DFT results

We ran r²SCAN+rVV10 with HSE06 band edges on P-3m1 CaZn2P2(0001) covered by Pm-3m Ni3Ge(110) (remark: this method failed a lab check: a barrier's change between two metals on one substrate) and found that its n-type barrier height is 0.95 eV and its p-type barrier height is 0.55 eV.

We ran r²SCAN+rVV10 with HSE06 band edges on Fm-3m HoN(100) covered by P63/mmc Ti3Al(10-10) (remark: this method failed a lab check: a barrier's change between two metals on one substrate; 4f levels left out) and found that its n-type barrier height is -0.293 eV and its p-type barrier height is 1.12 eV.

We ran r²SCAN+rVV10 with HSE06 band edges on Fm-3m NdTe(100) on Fm-3m SrSe(100), fit 2 (remark: this method failed a lab check: a barrier's change between two metals on one substrate; 4f levels left out) and found that its n-type barrier height is 0.671 eV and its p-type barrier height is 2.27 eV.

We ran r²SCAN+rVV10 with HSE06 band edges on Fm-3m CrN(100) covered by R-3m B13C2(01-12) (remark: this method failed a lab check: a barrier's change between two metals on one substrate) and found that its n-type barrier height is 0.62 eV and its p-type barrier height is 1.00 eV.